Computed values

- bcc Li: GGA-PBEsol cell volume (2 atoms) 40.59 Å³, volume per atom 20.29 Å³
- Nb3Ga2 (P4/mbm, tetragonal): GGA-PBEsol cell volume 163.7 Å³, number of atoms in the cell 10
- H4NCl phase III: GGA-PBEsol cell volume 53.85 Å³, number of formula units Z 1
- RuPd2 (P-3m1, trigonal): GGA-PBE cell volume (12 atoms) 177.7 Å³
- KNa4CuO2S (P4/mmm, tetragonal): r²SCAN cell volume (Z = 1) 179.3 Å³
- NaSn2As2 (R-3m, rhombohedral): PET-OMAD-S (machine-learned potential) cell volume (hexagonal axes) 382.3 Å³, number of atoms in the cell 15
- TaMo2 (Fmmm, orthorhombic): GGA-PBEsol cell volume (Z = 4) 192.5 Å³, volume per atom 16.04 Å³
- Ba2Pt4Bi3Sb (P-4m2, tetragonal): r2SCAN+rVV10 cell volume (10 atoms) 255.8 Å³
- Zr2Pd2Cu2GaIn (P-4m2, tetragonal): GGA-PBEsol cell volume 128.8 Å³, number of formula units Z 1
- SnGeO3 (P-31m): r2SCAN+rVV10 cell volume 130.3 Å³, number of atoms in the cell 10
- FePd2Cu (P4/mmm, tetragonal): r2SCAN+rVV10 cell volume 53.38 Å³, number of formula units Z 1
- L12 ScPt3 (Pm-3m, cubic): HSE cell volume (4 atoms) 62.48 Å³
- Tl2O6BrCl (R3m, rhombohedral): HSE cell volume (hexagonal axes) 580.1 Å³, number of atoms in the cell 30, volume per atom 19.34 Å³
- Nb2CrIr (P4/mmm): r²SCAN cell volume (4 atoms) 61.51 Å³
- Cd4ZnS4Se (R3m, rhombohedral): Stillinger-Weber (force field) cell volume (hexagonal axes) 732.6 Å³, number of formula units Z 3
- ZrNiCuSi2 (I-4m2, tetragonal): LDA cell volume (Z = 2) 134.3 Å³, volume per atom 13.43 Å³
- Ti2Ta2AlC3 (P63/mmc): r²SCAN cell volume 199.7 Å³, number of atoms in the cell 16, volume per atom 12.48 Å³
- MgMnSi (P4/nmm, tetragonal): r²SCAN cell volume 100.2 Å³, number of formula units Z 2, volume per atom 16.70 Å³
- Ga4AlSbAs4 (R3m, rhombohedral): SevenNet-0 (machine-learned potential) cell volume (hexagonal axes) 744.9 Å³, number of formula units Z 3, volume per atom 24.83 Å³
- Ti4AuInC2 (P-6m2): AM05 cell volume 112.5 Å³, number of atoms in the cell 8
- Ca2AuSn (P4/mmm, tetragonal): r2SCAN+SOC cell volume (4 atoms) 102.4 Å³, volume per atom 25.61 Å³
- BaCaOSe (P63mc): SevenNet-0 (machine-learned potential) cell volume (Z = 2) 225.8 Å³, volume per atom 28.23 Å³
- AlPb (P4/mmm): PET-MAD-S 1.6 (machine-learned potential) cell volume (2 atoms) 48.58 Å³, volume per atom 24.29 Å³
- PbUF6 (Cmme, orthorhombic): r2SCAN+U cell volume (Z = 4) 514.6 Å³